Simulation summary

Task: estimate the r2SCAN+rVV10 result for LaPb3(100)/HfO2(001) [Pbca].
Answer: smallest cross-interface atomic separation 2.37 angstrom and dipole potential step across the interface -1.08 eV

Q: What does r2SCAN+rVV10 give for LaCd(111)/TiO2(101) [P4_2/mnm]?
A: The smallest cross-interface atomic separation is 2.27 angstrom and the dipole potential step across the interface is -2.18 eV.

Task: estimate the r2SCAN+rVV10 result for Bi(0001)/RbHoS2(10-14).
Answer: smallest cross-interface atomic separation 3.50 angstrom and dipole potential step across the interface 0.56 eV

Q: What does r2SCAN+rVV10 give for TaC(100)/6H SiC(10-10)?
A: The smallest cross-interface atomic separation is 1.91 angstrom.

Task: estimate the r2SCAN+rVV10 result for InGaP2(001) [zincblende (100)]/FeS2(100).
Answer: smallest cross-interface atomic separation 2.44 angstrom

Task: estimate the r2SCAN+rVV10 result for Zr5Te4(110)/NaBr(100).
Answer: smallest cross-interface atomic separation 3.15 angstrom and dipole potential step across the interface 0.549 eV

Task: estimate the r2SCAN+rVV10 result for NiSi(011)/hexagonal BN(0001).
Answer: smallest cross-interface atomic separation 3.30 angstrom and dipole potential step across the interface 0.67 eV

Task: estimate the r2SCAN+rVV10 result for Cmcm TaB(010) on F-43m ZnTe(110).
Answer: smallest cross-interface atomic separation 2.58 angstrom and dipole potential step across the interface 0.27 eV

Task: estimate the r2SCAN+rVV10 result for I4/mcm W5Si3(101) on Pbcn BiVO4(010).
Answer: smallest cross-interface atomic separation 1.99 angstrom and dipole potential step across the interface -0.29 eV

Q: What does r2SCAN+rVV10 give for Cu3VS4(100)/TiO2(112) [I4_1/amd]?
A: The smallest cross-interface atomic separation is 1.87 angstrom.

Task: estimate the r2SCAN+rVV10 result for BaAg5(11-21)/NbAs(001).
Answer: smallest cross-interface atomic separation 2.70 angstrom

Q: What does r2SCAN+rVV10 give for Fm-3m Cu(110) on R-3m TlBiS2(0001)?
A: The smallest cross-interface atomic separation is 2.58 angstrom and the dipole potential step across the interface is 0.783 eV.